formula	symmetry	case	theory	remark	result
Sn2TeS3	C2/m	S vacancy, site 8j at 0.22 0.25 0.67, in the growth that favours it most	r2SCAN+rVV10 with HSE06 band edges	further charges may be stable	ΔE<sub>f</sub>(q = +2) with the Fermi energy at the VBM -0.39 eV; ΔE<sub>f</sub>(q = +1) with the Fermi energy at the VBM 0.29 eV; ΔE<sub>f</sub>(q = 0) with the Fermi energy at the VBM 1.12 eV
BaPr<sub>2</sub>Sc<sub>2</sub>O<sub>7</sub>	P4<sub>2</sub>/mnm, tetragonal	N on the O site (NO), lattice site 8j, frac. coords. 0.31 0.31 0.29, grown under conditions where the defect forms most readily	r2SCAN with HSE06 band edges	further charges may be stable	ΔE<sub>f</sub>(q = +3) with the Fermi energy at the VBM -2.09 eV; ΔE<sub>f</sub>(q = +2) with the Fermi energy at the VBM -1.03 eV; ΔE<sub>f</sub>(q = 0) with the Fermi energy at the VBM 1.86 eV; ΔE<sub>f</sub>(q = -1) with the Fermi energy at the VBM 4.01 eV
CsTlSc<sub>2</sub>Br<sub>8</sub>	R-3, rhombohedral	-	r2SCAN+rVV10	-	electron effective mass in the ab plane 8.0 m_0; effective mass of electrons along the crystallographic c axis 13 m_0
ZnIn2GeN4	I-42m	holes	r2SCAN + spin-orbit coupling	The undoped crystal's own electrons and holes change the coefficient by 10 μV/K or more up to 10¹⁹ per cm³ at 900 K, and the second set's often at heavier doping and lower temperature too. Those values hang on the gap, and on giving electrons and holes the same relaxation time. r2SCAN usually makes a gap too narrow. HSE06 gives these bands a gap of 1.54 eV	(PF/τ)_max (300 K) 27 ×10¹⁰ W/(m K² s); (PF/τ)_max (600 K) 65 ×10¹⁰ W/(m K² s); (PF/τ)_max (900 K) 90 ×10¹⁰ W/(m K² s)
Ba<sub>3</sub>MgPt<sub>2</sub>O<sub>9</sub>	P6<sub>3</sub>/mmc, hexagonal	-	DFT-r2SCAN	-	one-dimensional rms displacement of Ba atoms at 0 K 0.038 angstrom; one-dimensional rms displacement of Mg atoms at 0 K 0.050 angstrom; one-dimensional rms displacement of Pt atoms at 0 K 0.027 angstrom; one-dimensional rms displacement of O atoms at 0 K 0.060 angstrom
TiSi/Si(100) interface, with Hf segregated at the interface	-	-	r2SCAN with HSE06 band edges	this method failed its lab check	electron injection barrier 0.47 eV; hole injection barrier 0.65 eV
YCuAg	C2/m, monoclinic	-	DFT-r2SCAN	-	hyperbolic bandwidth 0.00 eV; average imaginary part of the interband relative permittivity (800–2500 nm) 38
Cs<sub>2</sub>RbPa<sub>3</sub>S<sub>8</sub>	P1, triclinic	-	r2SCAN+rVV10	-	atomic volume 34.4 A^3/atom
HfZrS<sub>4</sub>	C2/m, monoclinic	two-dimensional (2D) nanosheet, 2 monolayers	rVV10	-	energy of cleavage 0.39 J m-2
LiBaGe<sub>2</sub>	Pnma, orthorhombic	hole carriers	r2SCAN + spin-orbit coupling	The undoped crystal's own electrons and holes change the coefficient by 10 μV/K or more up to 10²¹ per cm³ at 300 K, up to 10²¹ at 600 K and up to 10²¹ at 900 K, and the second set's often at heavier doping and lower temperature too. Those values hang on the overlap, and on giving electrons and holes the same relaxation time. r2SCAN can close a real gap. HSE06 gives these bands no gap	absolute Seebeck coefficient S(T = 900 K) at doping level N = 1e+18 cm⁻³ 4 μV/K; absolute Seebeck coefficient S(T = 900 K) at doping level N = 1e+19 cm⁻³ 4 μV/K; absolute Seebeck coefficient S(T = 900 K) at doping level N = 1e+20 cm⁻³ 4 μV/K; absolute Seebeck coefficient S(T = 900 K) at doping level N = 1e+21 cm⁻³ 2 μV/K
TlHgCl<sub>3</sub>	Pnma, orthorhombic	negative charge carriers (e⁻)	r2SCAN + spin-orbit coupling	-	absolute Seebeck coefficient S(T = 600 K) at doping level N = 1e+18 cm⁻³ -630 μV/K; absolute Seebeck coefficient S(T = 600 K) at doping level N = 1e+19 cm⁻³ -432 μV/K; absolute Seebeck coefficient S(T = 600 K) at doping level N = 1e+20 cm⁻³ -236 μV/K; absolute Seebeck coefficient S(T = 600 K) at doping level N = 1e+21 cm⁻³ -60 μV/K
Ca<sub>2</sub>Ag<sub>3</sub>Zn<sub>4</sub>In	P-4m2, tetragonal	-	DFT-r2SCAN	-	number of 5p electrons per indium atom in filled states 3.2; DOS-weighted average of E − E<sub>F</sub> over occupied In 5p states -2.72 eV
Sr<sub>2</sub>AgAu<sub>3</sub>Sn<sub>4</sub>	P-4m2, tetragonal	-	DFT-r2SCAN	-	atomic volume 25.2 A^3/atom
Ca2Ru3O8	C2/m	(110) surface, 14.9 Å film	MACE-MPA-0 (machine-learned potential)	-	specific surface energy 0.91 J m-2
Zr<sub>3</sub>TaRu<sub>4</sub>	Pmmm, orthorhombic	-	DFT-r2SCAN	-	atomic volume 16.9 A^3/atom
monoclinic HfO<sub>2</sub>	P2<sub>1</sub>/c, monoclinic	pair made of S on the O site and Ca on the Hf site (SO–CaHf)	PBE0	the host may rearrange around Ca_Hf–S_O(+6); Ca_Hf–S_O(+6) may not be converged; Ca_Hf–S_O(+4) may not be converged	(6+/4+) charge transition level above the VBM 0.77 eV
Ir<sub>2</sub>NbGa	I4/mmm, tetragonal	-	DFT-r2SCAN	-	C11 335 GPa; C12 254 GPa; C13 194 GPa; C33 440 GPa; C44 77.2 GPa; C66 191 GPa
AgInTeS	Cc	at 300 K	r2SCAN+rVV10	-	phonon frequency below which 50% of the heat is carried 20 1/cm; phonon frequency below which 90% of the heat is carried 69 1/cm
MgScB<sub>4</sub>	Pmmm, orthorhombic	1:1 superlattice	PET-MAD-S 1.6 (machine-learned potential)	-	Hill shear modulus 136.0 GPa; polycrystalline Young's modulus (Hill) 309.6 GPa; isotropic Poisson ratio (VRH) 0.138; v<sub>L</sub> (polycrystal) 10.06 km s⁻¹; S-wave velocity of the polycrystalline material 6.516 km s⁻¹; Debye temperature from elastic constants 997.2 K
Al<sub>4</sub>SnO<sub>7</sub>	Pmn2<sub>1</sub>, orthorhombic	N on the O site (NO), 4b site (0.22, 0.36, 0.17)	r2SCAN with HSE06 band edges	further charges may be stable	zero-phonon line (ZPL) for electron capture at q = 0 2.57 eV; structural relaxation energy after a defect of charge 0 captures an electron 1.12 eV; average phonon energy ⟨ħω⟩ for electron trapping at a defect of charge 0 73 meV; classical energy barrier to non-radiative electron capture by the defect in charge state 0 0.47 eV; peak emission energy E<sub>em</sub> for electron capture at charge 0 (if radiative) 1.45 eV; PL FWHM (300 K, electron capture, initial charge 0) 0.71 eV
Pa<sub>3</sub>P<sub>4</sub>	I-43d, cubic	-	DFT-r2SCAN	-	Pa–P nearest-neighbor distance 2.83 angstrom
K(110)/Mo-terminated Mo<sub>3</sub>Si(001) interface	-	-	r2SCAN+rVV10	-	W<sub>sep</sub> 1.02 J m-2; metal–substrate work of adhesion W<sub>a</sub> (not exceeding 2σ_metal) 0.26 J m-2; Young contact angle θ<sub>Y</sub> 0 °; metal–substrate distance 2.35 angstrom
MgZnRh<sub>2</sub>N<sub>2</sub>	P4/mmm, tetragonal	-	DFT-PBEsol	-	lowest zone-center optical phonon frequency (negative if imaginary) -25.88 1/cm
CuMnHfSe<sub>4</sub>	Imma, orthorhombic	(001)-oriented surface, Cu-terminated, with Hf<sub>2</sub>Se<sub>4</sub> beneath	DFT-r2SCAN	-	WF 5.28 eV